DFT results

LiFe2F7 [P21/c]; Boltzmann equation in r2SCAN+U (remark: without scattering by spins); ratio of the largest to the smallest principal lattice thermal conductivity at 300 K in r2SCAN with a Hubbard U correction: 1.6; smallest principal value of the r2SCAN+U lattice thermal conductivity tensor at 300 K: 2.04 W m⁻¹ K⁻¹; orientation-averaged phonon thermal conductivity at T = 300 K from r²SCAN+U Boltzmann transport calculations: 2.60 W m⁻¹ K⁻¹
LaIr4Se8 [R-3m]; r²SCAN; ρ × λ (worst axis): 54.7 ×10⁻¹⁶ Ω m²
orthorhombic CMo2, Mo(3d5/2) photoemission peak; HSE06; binding energy below the Fermi energy: 227.13 eV
Eu3U2O10 [C2/m]; r²SCAN; theoretical band gap in the presence of spin-orbit coupling: 0.00 eV